Computed values

Within r2SCAN, Ni2In-type SrF2 (P63/mmc) is found to have a magnetic moment of 0.00 μB/formula unit.
MgW2CoP4 (magnesium tungsten cobalt phosphide) (Pnnm, #58) was studied in r2SCAN+rVV10, where its magnetic moment equals 0.00 μB/formula unit.
BaCd2O3 (Pmmn) was studied in HSE06, where its magnetic moment equals 0.00 μB/formula unit.
Sc3Zr2Si3 (P63/mcm) was studied in r2SCAN, where its magnetic moment equals 0.00 μB/formula unit.
BiCuO2PbSe (P4/nmm, #129) was studied in r2SCAN+rVV10, where its magnetic moment equals 0.00 μB/formula unit.
Within r2SCAN, RbXeF5 (Cm) is found to have a magnetic moment of 0.00 μB/formula unit.
BrI4KSn2 (Cmcm, #63) was studied in r2SCAN, where its magnetic moment equals 0.00 μB/formula unit.
TiYAl2O6 (titanium yttrium aluminum oxide) (P-3m1, #164) was studied in PW91 (remark: another spin order may be lower), where its magnetic moment equals 1.0 μB/formula unit.
As3Ge2KO12 (R-3, #148) was studied in PBEsol, where its magnetic moment equals 0.00 μB/formula unit.
Li2MnBr5 (Cm) was studied in r2SCANh, where its magnetic moment equals 0.00 μB/formula unit.
Mn2O3 (Ia-3) was studied in PBE+U, where its magnetic moment equals 8.0 μB/formula unit.
Ti3Te4 (C2/m) was studied in r2SCAN+rVV10, where its magnetic moment equals 0.32 μB/formula unit.
Within r2SCAN, Li4FeF7 (lithium iron fluoride) (F-43m, #216) is found to have a magnetic moment of 0.00 μB/formula unit.
Tl4Ta2S11 (thallium tantalum sulfide) (P-1, #2) was studied in r2SCAN+rVV10, where its magnetic moment equals 0.00 μB/formula unit.
SrLa4Te5 (strontium lanthanum telluride) (I4/m, #87) was studied in r2SCAN+rVV10, where its magnetic moment equals 0.00 μB/formula unit.
Within PBEsol, Pd2TiTe2 (palladium titanium telluride) (I-42d, #122) is found to have a magnetic moment of 0.00 μB/formula unit.
Within TPSS, Fe2Co2PdNi (P4/mmm) (remark: another spin order may be lower) is found to have a magnetic moment of 10.18 μB/formula unit.
the Re-Ga compound ReGa3 (Cmmm, #65) was studied in r2SCAN, where its magnetic moment equals 0.00 μB/formula unit.
Within PBE, rock-salt OU is found to have a magnetic moment of 1.89 μB/formula unit.
Within r2SCAN, NbZr2TiO8 (niobium zirconium titanium oxide) (C222, #21) (remark: doubtful; another spin order may be lower) is found to have a magnetic moment of 0.84 μB/formula unit.
Ni4Mo3WO16 (C2) was studied in vdW-DF-cx (remark: another spin order may be lower), where its magnetic moment equals 7.97 μB/formula unit.
Within r2SCAN, MgCo3Al8O16 (P-4m2) (remark: other calculations of this phase find no net moment) is found to have a magnetic moment of 3.00 μB/formula unit.
YNbF6 (yttrium niobium fluoride) (P2_1/m, #11) was studied in r2SCAN+rVV10, where its magnetic moment equals 0.00 μB/formula unit.
CaY2ThTe6 (calcium yttrium thorium telluride) (Pmc2_1, #26) was studied in r2SCAN+rVV10, where its magnetic moment equals 0.00 μB/formula unit.
Au2GeO3 (P2_12_12_1, #19) was studied in HSE06, where its magnetic moment equals 0.00 μB/formula unit.
Within r2SCAN, ZrFe3 (R-3m) is found to have a magnetic moment of 6.0 μB/formula unit.
WTi2VO8 (tungsten titanium vanadium oxide) (P2/m, #10) was studied in TM (remark: another spin order may be lower), where its magnetic moment equals 2.06 μB/formula unit.
the Hg-Tl-In compound HgTl2In (Cmmm, #65) was studied in r2SCAN, where its magnetic moment equals 0.00 μB/formula unit.
AsB5V3 (P-3m1, #164) was studied in r2SCAN (remark: the magnetic order is undecided), where its magnetic moment equals 0.33 μB/formula unit.
Within WC, the Fe-Co-Mn-Ni compound FeCoMnNi (Pmmm, #47) (remark: another spin order may be lower) is found to have a magnetic moment of 4.04 μB/formula unit.
Within LDA, Na2OSb2Ti2 (I4/mmm, #139) is found to have a magnetic moment of 0.00 μB/formula unit.
the Ni-Co compound Ni5Co6 (C2/m, #12) was studied in PBEsol (remark: another spin order may be lower), where its magnetic moment equals 12.99 μB/formula unit.